DFT results

* Ir2PtNi in I-4m2, +0.75% biaxial strain in the (001) plane: DFT-HSE06 softest optical mode frequency at q = 0 (negative if unstable) 141.9 cm^-1
* RuIrO4 in I41md: DFT-r2SCAN ρ × λ (worst axis) 50.4 ×10⁻¹⁶ Ω m²
* Ga4Bi in Imma: DFT-r2SCAN ρ × λ (worst axis) 16.3 ×10⁻¹⁶ Ω m²
* La2Ag5Al3 in P-4m2: DFT-r2SCAN L* value 82, CIELAB red-green coordinate a* 2, CIELAB b* 11, CIELAB chroma 11